Task: estimate the GGA-PBEsol result for ideal β-cristobalite GeO2 (Fd-3m).
Answer: unit cell volume (Z = 8) 502.1 Å³

Q: What does r²SCAN give for Bi2Ni4Ta3 (I4/mmm)?
A: The unit cell volume (18 atoms) is 319.5 Å³ and the volume per atom is 17.75 Å³.

Q: What does N12 give for Al4PtNiCo4Ir2Ti4 (I-42m)?
A: The unit cell volume (Z = 2) is 414.3 Å³ and the volume per atom is 12.95 Å³.

Q: What does r²SCAN+rVV10, at 300 K with vibrations give for Rb2CuCl4 (Cmce)?
A: The unit cell volume is 796.0 Å³ and the number of atoms in the cell is 28.

Q: What does revTPSS give for Cs3Bi2I6Cl3 (P-3m1)?
A: The unit cell volume is 614.3 Å³ and the number of atoms in the cell is 14.

Task: estimate the r²SCAN result for MoBaO4 (I41/amd).
Answer: unit cell volume 459.1 Å³ and number of atoms in the cell 24

Task: estimate the r²SCAN+rVV10 result for rock-salt RbBr.
Answer: unit cell volume (8 atoms) 321.0 Å³

Q: What does r²SCAN give for Mg2Mn2Ti (I4/mmm) (remark: doubtful)?
A: The unit cell volume (10 atoms) is 178.8 Å³.

Task: estimate the r²SCAN result for MnMoTa2 (Fm-3m).
Answer: unit cell volume (Z = 4) 248.2 Å³

Q: What does r²SCAN+rVV10 give for CdAgNaSe2 (P3m1)?
A: The unit cell volume (Z = 1) is 117.7 Å³ and the volume per atom is 23.54 Å³.

Q: What does GGA-PBEsol give for low cristobalite (SiO2)?
A: The unit cell volume is 175.4 Å³ and the number of atoms in the cell is 12.

Task: estimate the HSE06+D3 result for CuC2N3 (Cmcm).
Answer: unit cell volume (Z = 4) 354.6 Å³

Task: estimate the DFT-LDA result for AlIn3N2SbP (Cm).
Answer: unit cell volume 321.4 Å³, number of atoms in the cell 16 and volume per atom 20.09 Å³

Task: estimate the r²SCAN result for RbNaIn2Br4 (P2/m).
Answer: unit cell volume (8 atoms) 284.6 Å³

Q: What does SevenNet-l3i5 (machine-learned potential) give for Ir6CoFe2 (P-31m)?
A: The unit cell volume is 121.3 Å³ and the number of atoms in the cell is 9.

Q: What does r²SCAN+rVV10 give for C14H14O4 (P-1)?
A: The unit cell volume (Z = 2) is 528.0 Å³ and the volume per atom is 8.250 Å³.

Q: What does HSE give for In5N2PSbAs (Cm)?
A: The unit cell volume (Z = 2) is 455.9 Å³.

Q: What does r²SCAN give for Al2B3As3Sb2 (Imm2)?
A: The unit cell volume is 383.6 Å³ and the number of formula units Z is 2.

Task: estimate the r²SCAN result for Cr2FeIr (Immm).
Answer: unit cell volume 106.4 Å³, number of atoms in the cell 8 and volume per atom 13.30 Å³

Q: What does GGA-PBEsol give for Cr2ZrB4 (Immm)?
A: The unit cell volume is 127.0 Å³, the number of formula units Z is 2 and the volume per atom is 9.070 Å³.

Task: estimate the r²SCAN result for RhNiCr2 (P4/mmm).
Answer: unit cell volume (Z = 1) 50.40 Å³ and volume per atom 12.60 Å³

Task: estimate the DFT-LDA result for TiLaO2S (P4/mmm).
Answer: unit cell volume (5 atoms) 72.25 Å³

Q: What does r²SCAN give for TcSnBi14As8S12 (Pm)?
A: The unit cell volume (36 atoms) is 967.0 Å³.

Task: estimate the SevenNet-0 (machine-learned potential) result for wurtzite BN.
Answer: unit cell volume (Z = 2) 23.89 Å³

Task: estimate the GGA-PBEsol result for Al2GaAs2P (Cm).
Answer: unit cell volume 263.3 Å³ and number of atoms in the cell 12

Task: estimate the r²SCAN result for ordered CdS0.5Se0.5 (Pmmn).
Answer: unit cell volume (8 atoms) 173.5 Å³

Task: estimate the SevenNet-0+D3(BJ) (machine-learned potential) result for Al2YSc2N5 (R3m).
Answer: unit cell volume (hexagonal axes) 321.5 Å³ and number of formula units Z 3

Q: What does PET-OMat-S (machine-learned potential) give for Sc2InGa4AlAs8 (Pm)?
A: The unit cell volume is 413.8 Å³ and the number of atoms in the cell is 16.

Q: What does r²SCAN give for Lu3NaSi2O9 (P21/c)?
A: The unit cell volume (Z = 4) is 761.4 Å³ and the volume per atom is 12.69 Å³.

Q: What does GGA-PBEsol give for AgTeF6 (Fm-3m)?
A: The unit cell volume (Z = 4) is 629.6 Å³.

Q: What does PET-MAD-S 1.6 (machine-learned potential) give for Pb2NBr (R-3m)?
A: The unit cell volume (hexagonal axes) is 288.3 Å³ and the number of formula units Z is 3.

Q: What does r²SCAN give for PaVB4 (Pbam)?
A: The unit cell volume (Z = 4) is 246.5 Å³ and the volume per atom is 10.27 Å³.